According to r2SCAN+U, the (100) surface of Bi3FeO6 in Cmc21 (ending in Bi over O) has a perpendicular relaxation of the outermost bismuth atoms away from the slab's central plane of -0.19 Å.